DFT results

[r²SCAN shifted to the HSE06 gap] Li4K2AsP [No. 25]: theoretical blueshift of the absorption onset from the bandgap = 0.56 eV, photon energy at which the direct absorption coefficient reaches 10 μm⁻¹ = 2.80 eV, direct absorption coefficient at 589 nm = 1.5 per μm, theoretical maximum power conversion efficiency of a 0.5 μm thick solar cell from direct absorption = 20.1 %
[r²SCAN+rVV10] PtSe2 [No. 164]: monolayer electron affinity = 4.39 eV, monolayer thickness t (top to bottom atomic plane) = 2.65 Å, lattice strain on going from bulk to free-standing monolayer = -1.2 %, d_interlayer (bulk) = 5.27 Å, shortest interlayer contact distance d_min = 3.43 Å
[r²SCAN+rVV10] SnSc5Te5 [No. 12]: elastic constant C44 = 27.3 GPa, elastic constant C55 = 46.3 GPa, elastic constant C66 = 27.0 GPa, elastic constant C15 = -13.6 GPa, elastic constant C25 = 0.5 GPa, elastic constant C35 = 14.2 GPa
[r2SCAN] VSr2H6 [No. 225]: principal EFG component Vzz at the Sr site = 0.129 ×10²¹ V/m², electric field gradient asymmetry η at the strontium nucleus = 0.00, absolute value of the nuclear quadrupole coupling constant of strontium = 0.949 MHz, highest Sr NQR frequency = 0.158 MHz, principal EFG component Vzz at the V site = 0.00 ×10²¹ V/m², principal EFG component Vzz at the H site = 0.44 ×10²¹ V/m²
[r2SCAN] HfSc2Ge2 [No. 127]: average volume per atom = 20 Å³ per atom
[r2SCAN] TeO3 [Pna21]: E_above_hull = 61 meV atom⁻¹, atomization energy per atom = 3.57 eV/atom, ρ = 6.05 g cm⁻³, spin-orbit-corrected formation energy per atom = -0.853 eV/atom [measured: TeO3 (R-3c): formation enthalpy = -352 kJ/mol; TeO3 (amorphous): density = 5.075 g/cm³]
[HSE06] PbHgS2 [No. 115], P = 2 GPa: average volume per atom = 29 Å³ per atom
[r2SCAN] CuBSe2 [No. 33]: bulk modulus K = 96 GPa
[r2SCAN] CuEuOSe [No. 129]: spectral width of the hyperbolic regime = 0.04 eV, mean interband ε″ (800–2500 nm) = 4.4
[r²SCAN with HSE06 band edges] SrZrF6 [Cmme], Tm on Sr's site, in the growth that favours it most (remark: further charges may be stable): defect formation energy ΔHD,q (q = +1, EF = EV) = -5.69 eV
[r²SCAN+rVV10] Bi2PtBa [No. 65]: real part ε1 of the complex permittivity for 633 nm light = 3.8, absorptive part ε2 of the complex permittivity for 633 nm light = 18
[r2SCAN] Al4CuPdY2 [No. 38], (102) face, terminated by Y over Al and CuAl: work function φ = 3.5 eV
[PBEsol] AlMg2NO2 [No. 36]: frequency of the lowest Γ-point optical mode (negative values denote imaginary frequencies) = 175.8 cm-1, direction-averaged optical dielectric constant = 3.598, n_avg (long-wavelength limit, mean over directions) = 1.897
[r²SCAN+U] TiMo(PO4)3 [R3c]: average Bader charge of Ti = 2.54 e, average Bader charge of Mo = 2.85 e, average Bader charge of P = 3.92 e, average Bader charge of O = -1.43 e
[vdW-DF-C09] MnMoBr5 [No. 15]: largest local spin magnetic moment μ_spin = 4.472 Bohr magnetons
[r²SCAN+rVV10 and r²SCAN] Al2Cu2Te3S [No. 5]: electron polaron coupling constant α = 0.206, electron polaron binding energy Ep = 8.1 meV, effective mass of the electron polaron = 0.25 mₑ, Frohlich coupling strength for holes = 0.293, h⁺ polaron binding energy = 12 meV, polaron effective mass mp* (holes) = 0.42 mₑ